Simulation summary

When La on Hf's site in HfO2 (space group Pca21) is calculated with HSE06 (remark: the host may rearrange around La_Hf(+1); the host may rearrange around La_Hf(+2)), the charge-state transition level (2+/+) referenced to the VBM is 0.38 eV and the charge-state transition level (2+/+) under the CBM is 5.70 eV.
When LaGe3 (space group Cmcm, orthorhombic) is calculated with r2SCAN, the average Bader charge of La is 1.44 e and the average Bader charge of Ge is -0.48 e.
We ran r2SCAN on Zr2O (space group Pnnm, orthorhombic) and found that its C11 is 299 GPa, its C12 is 105 GPa, its C13 is 86.6 GPa, its C22 is 292 GPa, its C23 is 101 GPa and its C33 is 308 GPa.
When Ba3RhIn2 (space group C2/c, monoclinic) is calculated with r2SCAN, the calculated bandgap is 0.00 eV.
We ran HSE06 on Al5PAs3Sb (space group Imm2, orthorhombic) and found that its formation enthalpy is -0.55 eV/atom.
When HfAuIn (space group F-43m, cubic) is calculated with r2SCAN, the mean atomic volume is 22.1 Å^3/atom.
We ran r2SCAN on PtGeSe (space group Pca2_1, orthorhombic) and found that its effective electron mass in the c direction is 0.15 m_e, its electron mass parallel to the a-axis is 0.19 m_e and its effective electron mass in the b direction is 0.25 m_e.
When V4Pt5Zn (space group P4/mmm, tetragonal) is calculated with r2SCAN, the mean V Bader volume is 9.8 Å³, the mean Pt Bader volume is 18.5 Å³ and the mean Zn Bader volume is 10.6 Å³.